Computed values

Calculations on RhLaSr₂Ba (space group P4/mmm) with r2SCAN yield an interband ε2 (3 eV) of 6.7 and an interband ε2 (5 eV) of 2.4.
With r2SCAN, we obtain for W₃Ta (space group R3̄m) an interband ε2 (3 eV) of 20 and an interband ε2 (5 eV) of 18.
Calculations on Ta₆C₃N (space group R3) with r2SCAN yield an interband ε2 (0.5 eV) of 38, an interband ε2 (0.75 eV) of 28, an interband ε2 (1 eV) of 29, an interband ε2 (1.25 eV) of 32, an interband ε2 (1.5 eV) of 29 and an interband ε2 (2 eV) of 22.
Calculations on NiMg₃Sr (space group Pm3̄m) with r2SCAN yield an interband ε2 (3 eV) of 7.8 and an interband ε2 (5 eV) of 3.5.
Calculations on InAg₄Sb (space group F4̄3m) with r2SCAN yield an interband ε2 (0.5 eV) of 135, an interband ε2 (0.75 eV) of 73, an interband ε2 (1 eV) of 34, an interband ε2 (1.25 eV) of 22, an interband ε2 (1.5 eV) of 19 and an interband ε2 (2 eV) of 22.
Calculations on Pt₂NiCr (space group P4/mmm) with r2SCAN yield an interband ε2 (0.5 eV) of 78, an interband ε2 (0.75 eV) of 72, an interband ε2 (1 eV) of 46, an interband ε2 (1.25 eV) of 37, an interband ε2 (1.5 eV) of 27 and an interband ε2 (2 eV) of 23.
Calculations on Pd₂YSi₂ (space group I4/mmm) with r2SCAN yield an interband ε2 (3 eV) of 7.6 and an interband ε2 (5 eV) of 6.6.
Calculations on AlYB₄ (space group Cmmm) with r2SCAN yield an interband ε2 (0.5 eV) of 70, an interband ε2 (0.75 eV) of 38, an interband ε2 (1 eV) of 20, an interband ε2 (1.25 eV) of 16, an interband ε2 (1.5 eV) of 15 and an interband ε2 (2 eV) of 9.7.
With r2SCAN, we obtain for MgSc3S4 (space group I4/mmm) an interband ε2 (0.5 eV) of 5.7, an interband ε2 (0.75 eV) of 29, an interband ε2 (1 eV) of 25, an interband ε2 (1.25 eV) of 7.7, an interband ε2 (1.5 eV) of 4.2 and an interband ε2 (2 eV) of 2.0.
With r2SCAN, we obtain for Sn₂In₃ (space group R3̄m) an interband ε2 (3 eV) of 6.0 and an interband ε2 (5 eV) of 1.1.
Calculations on Pd₃Te₂ (space group R32) with r2SCAN yield an interband ε2 (0.5 eV) of 28, an interband ε2 (0.75 eV) of 48, an interband ε2 (1 eV) of 44, an interband ε2 (1.25 eV) of 32, an interband ε2 (1.5 eV) of 20 and an interband ε2 (2 eV) of 16.
With r2SCAN, we obtain for Ga₄Au₅Ba₂ (space group Fmmm) an interband ε2 (3 eV) of 9.4 and an interband ε2 (5 eV) of 4.8.
Calculations on PtRhMn₂ (space group I4/mmm) with r2SCAN yield an interband ε2 (0.5 eV) of 34, an interband ε2 (0.75 eV) of 27, an interband ε2 (1 eV) of 25, an interband ε2 (1.25 eV) of 23, an interband ε2 (1.5 eV) of 25 and an interband ε2 (2 eV) of 40.
With r2SCAN, we obtain for Sn₃Au₂Pt (space group R3̄c) an interband ε2 (0.5 eV) of 55, an interband ε2 (0.75 eV) of 48, an interband ε2 (1 eV) of 46, an interband ε2 (1.25 eV) of 39, an interband ε2 (1.5 eV) of 32 and an interband ε2 (2 eV) of 25.
With r2SCAN, we obtain for Al₂Au₃NiZr₂ (space group P3m1) an interband ε2 (3 eV) of 18 and an interband ε2 (5 eV) of 9.4.
Calculations on NiCoTiSi (space group F4̄3m) with r2SCAN yield an interband ε2 (3 eV) of 19 and an interband ε2 (5 eV) of 13.